DFT results

Crystal  Space group  Method  Bare plasma frequency ω_pl [eV]  r.m.s. Fermi speed [×10⁵ m/s]  min. plasma freq. [eV]  Maximum plasma frequency [eV]  ρλ product along the best axis [×10⁻¹⁶ Ω m²]  Transport spin polarization [%]
Ra2AmB6O12  R-3, no. 148  r2SCAN  0.36  1.45  0.33  0.40  993  91